| Crystal | Space group | Functional | Result |
|---|---|---|---|
| silicon carbide (SiC) | P3m1, no. 156 | PET-MAD-S 1.6 (machine-learned potential) | conventional cell volume 103.5 Å³; number of atoms in the cell 10 |
| AIS (AgInS2) | P-4m2, no. 115 | MACE-MPA-0+D3(BJ) (machine-learned potential) | volume of the conventional unit cell 97.15 Å³; number of atoms in the cell 4 |
| InNi2U | Fm-3m, no. 225 | r2SCAN+rVV10 | cell volume 261.5 Å³; number of formula units Z 4; volume per atom 16.35 Å³ |
| CaCdO2 | P4/mmm | CHGNet 0.3.0 (machine-learned potential) | unit cell volume (4 atoms) 58.82 Å³ |
| Pu3Si2 | P4/mbm | HSE06 hybrid DFT | volume of the conventional unit cell (Z = 2) 245.0 Å³; volume per atom 24.50 Å³ |
| Cd2InMgPd6Si2 | R3m, no. 160 | PET-OMat-S (machine-learned potential) | unit-cell volume (hexagonal axes, Z = 3) 605.2 Å³ |
| CdMgO2 | R-3m, no. 166 | DFT-LDA | unit cell volume (hexagonal axes) 128.9 Å³; number of formula units Z 3; volume per atom 10.74 Å³ |
| AuHf4N2Sn | P-6m2, no. 187 | r2SCAN meta-GGA | unit cell volume 129.7 Å³; number of atoms in the cell 8 |
| Ca2IrRhZn4 | Amm2, no. 38 | HSE06 hybrid DFT | volume of the unit cell (16 atoms) 312.5 Å³ |
| AlCdInO4 | R3m, no. 160 | GGA-PBEsol | volume of the unit cell (hexagonal axes) 257.8 Å³; number of formula units Z 3 |
| Ga5P4Sb | Imm2, no. 44 | r2SCAN meta-GGA | volume of the unit cell 435.0 Å³; number of formula units Z 2 |
| AuCdCs2O | P2_1/m, no. 11 | r2SCAN+D3(BJ) | unit-cell volume (10 atoms) 304.7 Å³ |
| CaF8Gd4Li3Mg3NaO16Si4 | C2, no. 5 | HSE06 hybrid DFT | unit cell volume 1819 Å³; number of formula units Z 4; volume per atom 11.37 Å³ |
| LiHSe | R3m | DFT-LDA | volume of the conventional unit cell (hexagonal axes) 129.2 Å³; number of atoms in the cell 9 |
| B8Hf3Tm | P6/mmm, no. 191 | r2SCAN meta-GGA | cell volume V (Z = 1) 122.9 Å³ |
| Ca2In4OS7 | R3m, no. 160 | SevenNet-0+D3(BJ) (machine-learned potential) | unit cell volume (hexagonal axes) 967.7 Å³; number of atoms in the cell 42; volume per atom 23.04 Å³ |
| CdMg2Te5Zn2 | I-4m2, no. 119 | HSE06 hybrid DFT | unit cell volume 643.0 Å³; number of formula units Z 2 |
| AlMo | Cmmm, no. 65 | r2SCAN meta-GGA | cell volume V (4 atoms) 60.49 Å³ |
| SSe3Te2Y4 | C2, no. 5 | HSE06 hybrid DFT | unit cell volume 632.8 Å³; number of formula units Z 2 |
| indium(III) antimonide (InSb) | - | rVV10 | unit cell volume (8 atoms) 295.3 Å³ |
| AlMo2Tc2Ti2 | R-3m, no. 166 | r2SCAN meta-GGA | cell volume V (hexagonal axes) 315.2 Å³; number of atoms in the cell 21 |
| ScInS2 | R3m | HSE03 | unit-cell volume (hexagonal axes, 12 atoms) 273.2 Å³; volume per atom 22.77 Å³ |
| stannite-type CuInS4Zn2 | - | r2SCAN+rVV10 | unit-cell volume (16 atoms) 321.9 Å³; volume per atom 20.12 Å³ |
| CGeSiSn | R3m, no. 160 | GGA-PBEsol | volume of the conventional unit cell (hexagonal axes) 221.3 Å³; number of atoms in the cell 12; volume per atom 18.44 Å³ |
| palladium monogermanide (PdGe) | Pm-3m, no. 221 | GGA-PBEsol | volume of the conventional unit cell (2 atoms) 30.36 Å³; volume per atom 15.18 Å³ |
| RuSi2 | P4/mmm, no. 123 | GGA-PBEsol | unit cell volume 42.66 Å³; number of formula units Z 1 |
| rhombohedral lanthanum gallate | - | GGA-PBE | cell volume (hexagonal axes) 365.5 Å³; number of atoms in the cell 30; volume per atom 12.18 Å³ |
| RuSiTa | Pnma, no. 62 | r2SCAN meta-GGA | volume of the conventional unit cell 175.5 Å³; number of atoms in the cell 12 |
| Ga2NiTa | P4/mmm, no. 123 | r2SCAN meta-GGA | unit cell volume 56.82 Å³; number of formula units Z 1 |
| N6Nb4TaV | P-6, no. 174 | CHGNet 0.3.0 (machine-learned potential) | volume of the conventional unit cell 135.9 Å³; number of atoms in the cell 12 |
| N4VZr3 | Cmmm, no. 65 | PET-OMat-S (machine-learned potential) | volume of the unit cell 182.8 Å³; number of formula units Z 2 |
| tungsten(VI) oxide (WO3) | P3, no. 143 | r2SCAN meta-GGA | conventional cell volume (Z = 18) 990.7 Å³ |